| formula | symmetry | case | theory | remark | result |
|---|---|---|---|---|---|
| CdFeC2O6 | R-3 | B substituting for C, 1 in 8 | r²SCAN | - | a 4.823 angstrom; cell parameter along the c axis 15.60 angstrom; average distance from the dopant site to its 3 nearest neighbors 1.379 angstrom; change in cell volume per atom -0.676 % |
| tetragonal Y4GeBi2 | I-42d, tetragonal | - | r2SCAN+rVV10 | - | ρλ figure of merit along the worst transport axis 66.3 ×10⁻¹⁶ Ω m²; spin polarization of the current 95 % |
| K3NbS4 | Pnma | (010) surface, ending in K over S, from the bulk band edges | HSE06 | - | surface electron affinity χ 1.5 eV |
| rhombohedral MgCdO2 | R-3m, rhombohedral | Cd-site Tb (TbCd), in the growth limit that most favours this defect | r2SCAN with HSE06 band edges | further charges may be stable | charge-state +1 formation energy (E_F at the VB maximum) -2.07 eV; charge-state 0 formation energy (E_F at the VB maximum) 0.84 eV |
| cubic In2Sn | Fm-3m, cubic | - | vdW-DF-cx | - | atomic volume 31 Å³ per atom |
| monoclinic Fe10CoPd | C2/m, monoclinic | ε_[010] = -2%, uniaxial | HSE06 | - | magnetization M 2.6 μB/atom |
| La2MgNi2 | Cmmm | - | r²SCAN | - | magnitude of e²qQ/h at the Mg site 4.55 MHz; Mg NQR frequency ν_NQR (highest line) 1.34 MHz; V_zz(Ni) 4.88 ×10²¹ V/m²; EFG asymmetry parameter η at the Ni site 0.36; magnitude of e²qQ/h at the Ni site 19.1 MHz; Ni NQR frequency ν_NQR (highest line) 9.75 MHz |
| rhombohedral CuYTe2 | R3m, rhombohedral | - | r2SCAN+D3(BJ) | - | formation energy per atom -0.8 eV per atom |
| rhombohedral In6TeO12 | R-3, rhombohedral | T = 600 K | r²SCAN | - | ω at 50% κ_ph accumulation (100 nm grains) 63 cm⁻¹; ω at 90% κ_ph accumulation (100 nm grains) 301 cm⁻¹ |
| monoclinic ZrO2 | P21/c | Si on Zr's site next to Sr on Zr's site | r²SCAN | a level of Si_Zr–Sr_Zr may be missing | metastable double acceptor level (1-/2-) above E_v 0.84 eV |
| cubic LiBr(100)/monoclinic HfO2(10-1) | - | - | r2SCAN+rVV10 | - | interfacial work of separation 0.74 J/m²; shortest interatomic distance across the interface 1.82 angstrom; dipole-induced potential shift at the interface -0.18 eV |
| hexagonal Cu3P | P63cm, hexagonal | - | r2SCAN + SOC | The undoped crystal's own electrons and holes change the coefficient by 10 μV/K or more up to 10²¹ per cm³ at 300 K, up to 10²¹ at 600 K and up to 10²¹ at 900 K, and the second set's often at heavier doping and lower temperature too. Those values hang on the overlap, and on giving electrons and holes the same relaxation time. r2SCAN can close a real gap | σ_aa/τ at zero doping and T = 300 K 80 ×10¹⁸ per Ω m s; σ_aa/τ at zero doping and T = 600 K 86 ×10¹⁸ per Ω m s; σ_aa/τ at zero doping and T = 900 K 99 ×10¹⁸ per Ω m s; ratio of c-axis electrical conductivity to relaxation time at room temperature without doping 91 ×10¹⁸ per Ω m s; ratio of c-axis electrical conductivity to relaxation time at 600 K without doping 90 ×10¹⁸ per Ω m s; ratio of c-axis electrical conductivity to relaxation time at 900 K without doping 97 ×10¹⁸ per Ω m s |